Computed values

Within PBEsol on HSE06 bands+SOC, cubic BN is found to have an electron mobility at 300 K (mean over directions) of 1139 cm²/(V s) and a hole mobility at 300 K (mean over directions) of 342.5 cm²/(V s). Measurements on it find an electron mobility of 200 cm²/(V s) (zincblende, n-type, highest achieved, donor density 6e16 cm-3) and a hole mobility of 500 cm²/(V s) (cubic, 300 K, p-type, acceptor concentration 5e18 cm-3).